{"compound": "Ag8Te3Se", "space_group": "P1", "method": "DFT (r2SCAN)", "elastic constant C24 [GPa]": 3.1, "elastic constant C25 [GPa]": 5.0, "elastic constant C26 [GPa]": -2.8, "elastic constant C34 [GPa]": 1.4, "elastic constant C35 [GPa]": 4.5, "elastic constant C36 [GPa]": -1.5}
{"compound": "Li2S2O7", "space_group": "Pnma", "method": "DFT (r2SCAN)", "elastic constant C44 [GPa]": 22.1, "elastic constant C55 [GPa]": 19.7, "elastic constant C66 [GPa]": 18.6}